We ran r2SCAN+rVV10 on a (221) slab of B2 quicklime and found that its surface formation energy is 0.65 J/m2. When CaO (Fm-3m) is measured, the mean surface energy is 1.31 J/m² (296 K, total surface energy, heat of solution).

When K2Pb3I8 in C2/m, no. 12 is calculated with r2SCAN+rVV10, the band center ε_5p − E_VBM of occupied I states is -1.25 eV.

When Y4AlGa3O12 in P-1, no. 2 is calculated with GGA-PBEsol, the static relative permittivity is 19.1.

We ran r2SCAN+rVV10 on HfVSe4 in C2/m, no. 12 and found that its monolayer total magnetic moment is 1.17 μB per formula unit, its layer thickness between outermost atomic planes is 3.18 Å, its interlayer d-spacing of the bulk is 6.14 Å and its minimum interlayer atom–atom distance is 3.61 Å.